Within r2SCAN, CuMoO6V (C2) is found to have a net magnetization of 0.0 μB per atom. CFe2Ta4 (Fd-3m) was studied in r2SCAN, where its magnitude of the Fe spin magnetic moment with spin-orbit coupling equals 2.26 μ_B. Zn4Se3S (R3m) was studied in HSE06, where its high-frequency relative permittivity equals 5.82, its refractive index equals 2.41, its double refraction equals 0.006, its sub-bandgap reflectance equals 0.171 and its electronic polarizability volume equals 25.8 Å³ per formula unit. Within r2SCAN + SOC, CGeMn2SiY2 (Cm) is found to have a magnetocrystalline anisotropy constant of 0.086 MJ/m³ and a magnetic anisotropy ΔE of 0.032 meV per magnetic atom.